With rev-vdW-DF2, we obtain for Sn₄Ge₃Pb₃ in R3m a unit cell volume (hexagonal axes, 30 atoms) of 1059 Å³.

With PBEsol, we obtain for SnGeSi₆ in Pm a unit cell volume of 175.4 Å³ and a number of formula units Z of 1.

Calculations on hafnium indium carbide MAX phase with PET-OMat-S (machine-learned potential) yield a unit cell volume of 142.2 Å³, a number of formula units Z of 2 and a volume per atom of 17.78 Å³.

Calculations on Na2ZnSe2 in Ibam with LDA yield a unit cell volume of 441.4 Å³ and a number of formula units Z of 4.

With r²SCAN, we obtain for LaMgZn2Al2 in P-3m1 a unit cell volume of 122.5 Å³, a number of formula units Z of 1 and a volume per atom of 20.41 Å³.

Calculations on cryolite-type sodium hexafluorochromate(III) with r²SCAN yield a unit cell volume (20 atoms) of 242.4 Å³.

Calculations on RuAl5 in P-3m1 with OFR2 yield a unit cell volume (6 atoms) of 91.73 Å³ and a volume per atom of 15.29 Å³.

With MACE-MPA-0 (machine-learned potential), we obtain for CuPtSb in Cmce a unit cell volume (Z = 8) of 430.8 Å³.